Simulation summary

monticellite (CaMgSiO₄) (at T = 300 K) was studied in DFT (r2SCAN), where its ω at 50% κph accumulation equals 89 1/cm and its ω at 90% κph accumulation equals 214 1/cm.
CuTa2O6 (P-1) (at 600 K) was studied in DFT (r2SCAN), where its ω at 50% κph accumulation equals 64 1/cm and its ω at 90% κph accumulation equals 292 1/cm.
Within DFT (r2SCAN), CaSc₂TiO₆ (R3) (at T = 300 K) is found to have an ω at 50% κph accumulation of 75 1/cm and an ω at 90% κph accumulation of 193 1/cm.
Within DFT (r2SCAN), sigma-phase Nb₂Al (at T = 300 K) is found to have an ω at 50% κph accumulation of 80 1/cm and an ω at 90% κph accumulation of 129 1/cm.
Within DFT (r2SCAN), AuAsO₄ (C2/c) (at T = 300 K) is found to have an ω at 50% κph accumulation of 45 1/cm and an ω at 90% κph accumulation of 173 1/cm.
Ba₃NiSn₂O₉ (P3̄m1) (at T = 600 K) was studied in r2SCAN+U, where its ω at 50% κph accumulation equals 63 1/cm and its ω at 90% κph accumulation equals 247 1/cm.
Within r2SCAN+rVV10, Ca₂PbAlF₉ (P1̄) (at T = 300 K) is found to have an ω at 50% κph accumulation of 54 1/cm and an ω at 90% κph accumulation of 306 1/cm.
SrCoGe₂O₆ (C2/c) (at T = 600 K) was studied in r2SCAN+U, where its ω at 50% κph accumulation equals 58 1/cm and its ω at 90% κph accumulation equals 197 1/cm.
Within DFT (r2SCAN), CsGa₃ (I4̄m2) (at T = 300 K) is found to have an ω at 50% κph accumulation of 33 1/cm and an ω at 90% κph accumulation of 80 1/cm.
Within DFT (r2SCAN), VRhAs (Pnma) (at T = 600 K) is found to have an ω at 50% κph accumulation of 72 1/cm and an ω at 90% κph accumulation of 157 1/cm.
Within DFT (r2SCAN), Ba₃LaIrO₆ (R3̄c) (at T = 300 K) is found to have an ω at 50% κph accumulation of 56 1/cm and an ω at 90% κph accumulation of 132 1/cm.
Eu5Ru2O12 (C2/m) (at 600 K) was studied in DFT (r2SCAN), where its ω at 50% κph accumulation equals 59 1/cm and its ω at 90% κph accumulation equals 220 1/cm.
Gd₂OSe₂ (Pnma) (at T = 600 K) was studied in DFT (r2SCAN), where its ω at 50% κph accumulation equals 41 1/cm and its ω at 90% κph accumulation equals 140 1/cm.
Ca₃P₂ (Ia3̄) (at T = 600 K) was studied in r2SCAN+rVV10, where its ω at 50% κph accumulation equals 47 1/cm and its ω at 90% κph accumulation equals 133 1/cm.
InAl4S7 (Pmn21) (at 600 K) was studied in DFT (r2SCAN), where its ω at 50% κph accumulation equals 32 1/cm and its ω at 90% κph accumulation equals 149 1/cm.
Within r2SCAN+rVV10, In₄SbAs₃ (P4̄3m) (at T = 300 K) is found to have an ω at 50% κph accumulation of 32 1/cm and an ω at 90% κph accumulation of 77 1/cm.